Calculated properties

When CuFeO₆Sr₂ [#225] is calculated with r2SCAN, the theoretical density is 5.80 g/cm3.
When CsCl-type RuTi (-0.5% biaxial strain in the (001) plane) is calculated with PBEsol, the DOS near EF (about ±0.2 eV) is 0.268 states/eV per atom, the average Fermi velocity is 6.698 10⁵ m/s, the Drude plasma energy ħω_p averaged over directions is 5.030 eV, the ab-plane unscreened plasma frequency is 5.063 eV, the intraband plasma frequency ωp (E ∥ c) is 4.963 eV and the direction-averaged ρλ is 14.27 10⁻¹⁶ Ω m².
We ran r²SCAN+rVV10 on CCl₂Nb₂Pb [#164] and found that its α_sol (flat surface) is 38 %, its localised surface plasmon Q factor (−ε1/ε2) for 633 nm light is 0.17 and its power reflection coefficient at 633 nm is 48 %.
When B2 CoAl [Pm-3m] (-0.5% biaxial strain in the (001) plane) is calculated with r2SCAN, the DOS near EF (about ±0.2 eV) is 0.343 states/eV per atom, the average Fermi velocity is 2.966 10⁵ m/s, the Drude plasma energy ħω_p averaged over directions is 3.806 eV, the ab-plane unscreened plasma frequency is 3.782 eV, the intraband plasma frequency ωp (E ∥ c) is 3.853 eV and the direction-averaged ρλ is 19.77 10⁻¹⁶ Ω m².
When CdLiO [#166] is calculated with a calculation of effective masses (r²SCAN on HSE06's structure, without spin-orbit coupling), the ⟨mh*⟩ is 0.46 m0, the electron effective mass for density of states calculations is 0.82 m0, the lightest principal electron mass is 0.15 m0, the m*e along the heaviest axis is 1.03 m0, the energy separation to the next conduction band at the CBM is 2.46 eV and the hole DOS mass is 2.05 m0.
We ran r²SCAN+U on CoF₄ [#15] and found that its formation enthalpy is -1.7 eV atom⁻¹.
When NaTe₂Tl [#140] is calculated with r²SCAN+rVV10, the theoretical density is 6.43 g/cm3, the decomposition energy (negative if stable) is 58 meV atom⁻¹ and the cohesive energy is 2.63 eV atom⁻¹.
We ran r2SCAN on CaCoH₆K [#216] (remark: without LO-TO splitting) and found that its highest-frequency Γ mode without LO–TO splitting is 1822 cm-1.